r²SCAN predicts that potassium trifluoroargentate(II) in No. 227 (remark: the magnetic order is undecided) has a total spin moment of 1.0 μB per formula unit. r²SCAN gives CaCePd₂As₂ in Pmma, orthorhombic (remark: another spin order may be lower) a magnetic moment per formula unit of 0.65 μB. PBEsol+SOC gives GdPd$_{2}$In$_{3}$ in No. 191 (remark: another spin order may be lower) a magnetic moment of 7.06 μB/formula unit. r2SCAN+U predicts that Ni$_{2}$Te$_{3}$O$_{8}$ in No. 15 has a net moment per formula unit of 0.00 μB.